LiAlH4 [Pbcn] / r2SCAN (remark: the crystal is unstable) / ΔE for H2 release 0.18 eV per molecule
orthorhombic Li2MgH4 [Cmmm] / r2SCAN (remark: the crystal is unstable) / ΔE for H2 release 0.53 eV per molecule